Calculated properties

SrLaAsSe in R3m, substitutional Zr on the La site; DFT-HSE06; (+/0) charge transition level above the VBM 1.35 eV; (+/0) charge transition level below the CBM 0.02 eV
CaLaAgTe$_{3}$ in P2$_{1}$/m, La on the Ca site, defect formation energy minimized over growth conditions; r²SCAN+rVV10 with HSE06 band edges; defect formation energy ΔH$_{D}$,q (q = +1, E$_{F}$ = E$_{V}$) -0.51 eV; defect formation energy ΔH$_{D}$,q (q = 0, E$_{F}$ = E$_{V}$) 0.72 eV
Mg$_{2}$ZnS$_{3}$ in Cc; DFT-r2SCAN; E$_{hull}$ 31 meV atom⁻¹; E$_{coh}$ 3.71 eV/atom; crystallographic density D$_{x}$ 2.69 g/cm3
InSbTe3 in P21/m, temperature: 300; Boltzmann equation in r²SCAN+rVV10; mean relative phonon linewidth at 300 K (BTE, r2SCAN) 3.70 %; ratio of coherence conductivity κ$_{c}$ to total lattice thermal conductivity κ$_{L}$ at 300 K (BTE with the r2SCAN functional) 11.74 %
In$_{6}$NP$_{4}$As in R3, ε$_{biax}$ = +2% in the (0001) plane; DFT-PBEsol; atomic volume 24.4 Å³ per atom
BaZnGaF$_{7}$ in P2$_{1}$/c; DFT-HSE06; calculated band-gap energy 7.41 eV
orthorhombic silicon diphosphide in Pnma, sheet, layer count 2; r²SCAN+D3(BJ); cleaving energy 0.37 J/m²
Ni4Au3 in I4/mmm; DFT-r2SCAN; N(E$_{F}$) with SOC 0.76 per eV per atom
MnGaCr$_{4}$S$_{8}$ in F$\bar{4}$3m; DFT-r2SCAN (remark: without LO-TO splitting); highest Γ-point phonon frequency 385 cm-1
NiGaCrO4 in P4122; r²SCAN+U; crystallographic density D$_{x}$ 5.74 g/cm3; E$_{compound}$ − E$_{competing}$ phases -29 meV atom⁻¹
BaIrZnIn in R3m; PET-OMAD-S (machine-learned potential); frequency of the lowest Γ-point optical mode (negative values denote imaginary frequencies) 59.61 cm-1
Mn$_{3}$Ni$_{9}$Ga$_{4}$ in P4/mmm; DFT-r2SCAN; elastic shear modulus 69 GPa; Young's modulus of elasticity 184 GPa
Mg2GaPN4 in Pmn21, Ga on N's site, site 4b at 0.22 0.81 0.09; r²SCAN with HSE06 band edges (remark: further charges may be stable); no. of unpaired e⁻ (charge +4) 0.00; no. of unpaired e⁻ (charge +3) 1; no. of unpaired e⁻ (charge +2) 0.00; no. of unpaired e⁻ (charge +1) 1; no. of unpaired e⁻ (charge 0) 0.00; no. of unpaired e⁻ (charge -1) 1
Sc$_{3}$Zr$_{3}$MnTe$_{2}$ in P$\bar{6}$2m; DFT-r2SCAN; CIE 1976 lightness 74; colour parameter a* 2; b* 3; CIELAB chroma 4
Sr2Pd4Sb3As in P-4m2; DFT-r2SCAN; reflectance at 450 nm 24 %; reflectance at 550 nm 56 %; reflectance at 633 nm 64 %; reflectance at 650 nm 65 %
SnGe$_{8}$Pb$_{3}$ in Pmm2; vdW-DF-cx; N(E) within ~0.4 eV of E$_{F}$ 0.176 states/eV per atom
Ag$_{3}$Zn$_{4}$Ga in P4/mmm; DFT-r2SCAN; first-neighbor distance r(Ag–Zn) 2.79 Å; first-neighbor distance r(Zn–Ga) 2.80 Å
RbCdI$_{3}$·H$_{2}$O in Cc; r²SCAN+rVV10; calculated lowest direct bandgap 3.08 eV; calculated band gap including spin-orbit coupling 2.78 eV
cubic Laves phase LaMg$_{2}$(331) surface; DFT-r2SCAN; surface formation energy 0.94 J/m²
Sc$_{6}$IrAl$_{3}$ in P2$_{1}$/m; DFT-r2SCAN; first-neighbor distance r(Sc–Ir) 2.69 Å; first-neighbor distance r(Sc–Al) 2.83 Å
alpha-quartz silica in P3$_{2}$21, missing Si atom complexed with substitutional As on the Si site; DFT-r2SCAN (remark: As_Si–v_Si(-1) has rearranged away from the named sites; the host may rearrange around As_Si–v_Si(-1)); (0/-) charge transition level above the VBM 2.38 eV
orthorhombic SrH$_{2}$(100) on top of tetragonal CaMoO$_{4}$(001); r²SCAN+rVV10 with HSE06 band edges; barrier height for holes going from SrH$_{2}$ to CaMoO$_{4}$ 2.15 eV; barrier height for electrons going from CaMoO$_{4}$ to SrH$_{2}$ 1.54 eV
MnAl$_{2}$Te$_{4}$ in Fd$\bar{3}$m; r²SCAN+rVV10; E(VB) − E(VB−1) in the spin channel of the valence-band maximum 0.42 eV
barium nitride hydride in R$\bar{3}$m, substitutional K on the Ba site; DD-RSH-CAM (remark: further charges may be stable); (3+/2+) charge transition level above the VBM 0.74 eV; (3+/2+) charge transition level below the CBM 1.68 eV; (2+/-) charge transition level above the VBM 1.56 eV; (2+/-) charge transition level below the CBM 0.85 eV